Simulation summary

[PBEsol] SnZn5SeTe5 [Cm]: unit-cell volume = 666.9 Å³, number of atoms in the cell = 24, volume per atom = 27.79 Å³
[r²SCAN+rVV10] BiGeTe3 [R3m]: unit-cell volume (hexagonal axes) = 462.1 Å³, number of atoms in the cell = 15
[PET-OMat-S (machine-learned potential)] TiTa2V3C3 [P3m1]: unit-cell volume (Z = 1) = 110.8 Å³
[PBEsol] HfTi2ZrO8 [Pmm2]: unit-cell volume = 152.0 Å³, number of formula units Z = 1
[r2SCAN] YPtP [P-6m2]: unit-cell volume = 57.11 Å³, number of atoms in the cell = 3
[PBE+U] CuMn2Co3O8 [R-3m]: unit-cell volume (hexagonal axes, Z = 3) = 430.9 Å³
[PET-OMat-S (machine-learned potential)] RuNi [P4/mmm]: unit-cell volume = 24.67 Å³, number of atoms in the cell = 2
[MACE-MPA-0+D3(BJ) (machine-learned potential)] In3GaS4 [R3m]: unit-cell volume (hexagonal axes) = 616.1 Å³, number of formula units Z = 3
[PBEsol] SnGeIn4Se8 [R3m]: unit-cell volume (hexagonal axes) = 1144 Å³, number of formula units Z = 3
[r2SCAN] Na3ScCl6 [P21/c]: unit-cell volume = 470.0 Å³, number of atoms in the cell = 20
[r²SCAN+rVV10] VTcI6 [Fdd2]: unit-cell volume (Z = 8) = 2314 Å³, volume per atom = 36.15 Å³
[PBEsol] Cd3Mg2S3Se2 [R3m]: unit-cell volume (hexagonal axes) = 757.5 Å³, number of formula units Z = 3, volume per atom = 25.25 Å³
[MACE-MPA-0 (machine-learned potential)] AuBS2 [I-42d]: unit-cell volume = 260.4 Å³, number of atoms in the cell = 16
[PBE0] monoclinic TlGaSe2: unit-cell volume (64 atoms) = 1875 Å³, volume per atom = 29.29 Å³
[MACE-MPA-0 (machine-learned potential)] In2AuAlSb4 [P-4m2]: unit-cell volume = 262.9 Å³, number of atoms in the cell = 8
[LDA] Cs4RbKSb2 [P-6m2]: unit-cell volume = 360.9 Å³, number of atoms in the cell = 8
[r²SCAN+rVV10] Zn2Si2AsP3 [C2]: unit-cell volume = 309.6 Å³, number of formula units Z = 2
[PET-OMat-S+D3(BJ) (machine-learned potential)] Zr2TiS3Se3 [R3]: unit-cell volume (hexagonal axes, Z = 3) = 593.0 Å³
[r²SCAN+rVV10] GeC [Pmma]: unit-cell volume (80 atoms) = 1338 Å³
[BEEF-vdW] AlGaP2O8 [C2]: unit-cell volume = 352.0 Å³, number of atoms in the cell = 24, volume per atom = 14.67 Å³
[MACE-MPA-0 (machine-learned potential)] NaAl2TaO6 [R-3]: unit-cell volume (hexagonal axes) = 341.1 Å³, number of atoms in the cell = 30
[MACE-MPA-0 (machine-learned potential)] Lu6TeO12 [R-3]: unit-cell volume (hexagonal axes, Z = 3) = 734.6 Å³
[HSE06] La2Ni2AsSb [Amm2]: unit-cell volume (12 atoms) = 263.9 Å³, volume per atom = 21.99 Å³
[PBE] LuS [P63/mmc]: unit-cell volume = 79.56 Å³, number of formula units Z = 2